First-principles data

Ge2SeS (Pmc21, orthorhombic) / r²SCAN with independent particles and HSE06's gap / theoretical maximum solar cell efficiency for a film 50 nm thick: 9.2 %